Within r2SCAN, rhombohedral Bi1 Pb1 Th2 [R-3m] is found to have a net moment per formula unit of 0.00 μB. Within r²SCAN+rVV10, Li2PtAs [F-43m] is found to have a net moment per formula unit of 0.00 μB. monoclinic Re1 Se4 Sn1 [P2/m] was studied in LDA (VWN) (remark: doubtful), where its net moment per formula unit equals 0.41 μB. Within r2SCAN, orthorhombic Lu1 Mn2 [Cmcm] is found to have a net moment per formula unit of 0.04 μB. monoclinic Al3 In1 Pd4 [P2_1] was studied in r2SCAN, where its net moment per formula unit equals 0.00 μB. Within r2SCAN, monoclinic As4 Co1 Fe4 [Cm] is found to have a net moment per formula unit of 10.42 μB. AlCr2SeCl5 [Cm] was studied in r²SCAN+rVV10, where its net moment per formula unit equals 8.00 μB. monoclinic O6 Rb5 Tc2 [C2/c] was studied in r2SCAN, where its net moment per formula unit equals 1.00 μB.